Simulation summary

Within SevenNet-0+D3(BJ) (machine-learned potential), the sodium lanthanum titanium oxide NaLaTi2O6 [Amm2] is found to have a volume of the conventional unit cell (20 atoms) of 234.7 Å³.